crystal & space group & system & method & remark & net magnetic moment [μB per atom] \\
\hline
Fe$_3$O$_2$F$_4$ & C2, no. 5 & - & r2SCAN+U & - & 0.11 \\
Ni2Rh4IrPt2 & C2/m & - & r2SCAN meta-GGA & - & 0.51 \\
Ba$_2$RuPbS$_6$ & P4/mmm, no. 123 & at 1 GPa & DFT (PBEsol) & - & 0.30 \\
VAu$_2$ & I4/mmm, no. 139 & - & DFT (PBEsol) & not the ground state & 0.55 \\